{"compound": "MoNbCN", "space_group": "P4/mmm", "method": "DFT-PBE", "unit cell volume [Å³]": 42.82, "number of atoms in the cell": 4, "volume per atom [Å³]": 10.71}
{"compound": "Y2MnPt3Si4", "space_group": "P-4m2", "method": "SevenNet-0 (machine-learned potential)", "unit cell volume (10 atoms) [Å³]": 170.2}